Calculated properties

crystal	symmetry	method	result
Pd4SbTe6I	P3m1	r2SCAN+rVV10	cell volume 304.0 Å³; number of formula units Z 1
rhombohedral MgGeO3	R-3c	MACE-MPA-0+D3(BJ) (machine-learned potential)	volume of the unit cell (hexagonal axes, 30 atoms) 330.6 Å³
Ta4GaSi	P4/mcc	r²SCAN	conventional cell volume (12 atoms) 196.7 Å³; volume per atom 16.39 Å³
tetragonal Ba2MnGe2O7	P-421m	r2SCAN+U	cell volume V (Z = 2) 401.8 Å³
hexagonal rhenium oxide (ReO3)	P6/mmm	GGA-PBEsol	unit cell volume (4 atoms) 40.92 Å³; volume per atom 10.23 Å³
orthorhombic aluminum tin sulfide (Al2SnS4)	Cccm	r²SCAN	conventional cell volume (Z = 4) 635.9 Å³
Cu2HgSnS4	I-42m	MACE-MPA-0 (machine-learned potential)	cell volume (Z = 2) 351.4 Å³
tetragonal zirconium cobalt germanide (Zr4Co4Ge7)	I4/mmm	r²SCAN	unit cell volume 908.4 Å³; number of formula units Z 4
orthorhombic manganese cobalt silicide (Mn2CoSi3)	Cmmm	GGA-PBEsol	unit-cell volume 156.1 Å³; number of formula units Z 2
CsZn4Sb3	P4/mmm	r²SCAN	cell volume V 224.0 Å³; number of formula units Z 1; volume per atom 28.00 Å³
rhombohedral In5NP3As	R3m	DFT-LDA	conventional cell volume (hexagonal axes) 701.5 Å³; number of atoms in the cell 30
orthorhombic SiCoGe	Pnma	GGA-PBEsol	conventional cell volume (Z = 4) 166.0 Å³
monoclinic nickel phosphide (Ni3P2)	C2/m	r²SCAN	conventional cell volume (10 atoms) 116.9 Å³; volume per atom 11.69 Å³
Mg2CdZn2Te5	Imm2	MACE-MPA-0 (machine-learned potential)	unit cell volume (20 atoms) 660.2 Å³
rhombohedral Ge3Hf3N8	R3	PET-OMat-S (machine-learned potential)	volume of the unit cell (hexagonal axes, Z = 3) 572.8 Å³
triclinic AsPTe2S4	P1	GGA-PBEsol	unit-cell volume 224.5 Å³; number of atoms in the cell 8
trigonal intermetallic WMoCr	P3m1	r²SCAN	unit-cell volume (6 atoms) 86.40 Å³
trigonal hafnium titanium selenide (Hf2TiSe6)	P-3m1	rev-vdW-DF2	unit-cell volume 213.4 Å³; number of formula units Z 1; volume per atom 23.71 Å³
trigonal manganese telluride (MnTe2)	P-3m1	r2SCAN+rVV10	unit-cell volume (Z = 1) 79.38 Å³
orthorhombic strontium tin oxide (SrSnO3)	Imma	rigid-ion Morse (force field)	conventional cell volume 267.6 Å³; number of formula units Z 4
tetragonal intermetallic Ni4Cu	I4/mmm	GGA-PBEsol	cell volume V 105.5 Å³; number of atoms in the cell 10
BaSrAgSb	F-43m	r2SCAN+rVV10	unit cell volume 529.8 Å³; number of atoms in the cell 16
cubic CaVO3	-	PET-OMat-S (machine-learned potential)	cell volume (5 atoms) 57.08 Å³
rhombohedral lanthanum lutetium scandium oxide (La2LuScO6)	R3	r²SCAN	cell volume V (hexagonal axes, Z = 3) 425.7 Å³; volume per atom 14.19 Å³